First-principles data

We ran r²SCAN on ZrNi on diamond(111) and found that its specific interface energy γ_i is 2.88 J/m2.
We ran r²SCAN on Mg₂Y on top of ZnTe(001) and found that its specific interface energy γ_i is -0.92 J/m2.
We ran r²SCAN on ScRu on top of Ga₂AsP(001) and found that its specific interface energy γ_i is -0.39 J/m2.
When ZrRu₂ on top of AlN(000-1) is calculated with r²SCAN, the specific interface energy γ_i is 1.92 J/m2.
When Ni2P on Si(110) is calculated with r²SCAN, the specific interface energy γ_i is 0.15 J/m2.
We ran r²SCAN on Sm on top of In₂AsP(001) and found that its specific interface energy γ_i is -3.53 J/m2.
We ran r²SCAN on Li on top of SiGe(110) and found that its specific interface energy γ_i is -1.24 J/m2.
When La on top of BP(001) is calculated with r²SCAN, the specific interface energy γ_i is -1.56 J/m2.
When TaV₂ on top of GaP(110) is calculated with r²SCAN, the specific interface energy γ_i is 0.04 J/m2.
When HfGe on top of Si(110) is calculated with r²SCAN, the specific interface energy γ_i is 0.488 J/m2.
When Eu on BeTe(110) is calculated with r²SCAN, the specific interface energy γ_i is -3.26 J/m2.
When TiGe₂ on top of AlGaN₂(10-10) is calculated with r²SCAN, the specific interface energy γ_i is 0.11 J/m2.
We ran r²SCAN on ErPt₃ on top of Ga₂AsP(110) and found that its specific interface energy γ_i is 0.49 J/m2.
We ran r²SCAN on ErGa3 on c-BN(110) and found that its specific interface energy γ_i is 3.01 J/m2.
We ran r²SCAN on Mo on SiGe(001) and found that its specific interface energy γ_i is 1.03 J/m2.
We ran r²SCAN on ZrNi₃ on top of ZnO(0001) and found that its specific interface energy γ_i is -1.49 J/m2.
We ran r²SCAN on Ta₃B₄ on top of ZnSe(110) and found that its specific interface energy γ_i is 1.92 J/m2.
When NiSi on top of AlGaAs₂(110) is calculated with r²SCAN, the specific interface energy γ_i is 1.30 J/m2.
We ran r²SCAN on ZrC on top of CdTe(001) and found that its specific interface energy γ_i is 0.78 J/m2.
When Er on top of α-Ga₂O₃(11-20) is calculated with r²SCAN, the specific interface energy γ_i is -9.62 J/m2.
When Zr₅Si₃ on top of GaP(110) is calculated with r²SCAN, the specific interface energy γ_i is 0.0704 J/m2.
When Lu₃Si₅ on top of AlAs(001) is calculated with r²SCAN, the specific interface energy γ_i is 0.31 J/m2.
We ran r²SCAN on NbCrN on top of Cd₂SeTe(110) and found that its specific interface energy γ_i is 0.25 J/m2.
When Ir2P on AlGaN2(000-1) is calculated with r²SCAN, the specific interface energy γ_i is 1.84 J/m2.
We ran r²SCAN on Ti2N on O-terminated diamond(111) and found that its specific interface energy γ_i is -7.24 J/m2.
When TiRh₃ on top of 6H-SiC(0001) is calculated with r²SCAN, the specific interface energy γ_i is 0.34 J/m2.
When ScH₂ on top of ZnS(001) is calculated with r²SCAN, the specific interface energy γ_i is -0.83 J/m2.
We ran r²SCAN on YRh₅ on top of SiGe(001) and found that its specific interface energy γ_i is -2.67 J/m2.
When CaGe on β-Ga2O3(100) is calculated with r²SCAN, the specific interface energy γ_i is -2.67 J/m2.
We ran r²SCAN on NiSi₂ on top of Si(001), with Ca segregated at the interface and found that its specific interface energy γ_i is 0.22 J/m2.
When ScAl3 on c-BN(001) is calculated with r²SCAN, the specific interface energy γ_i is 2.39 J/m2.
When Lu3Si5 on Ga2AsP(001) is calculated with r²SCAN, the specific interface energy γ_i is -0.18 J/m2.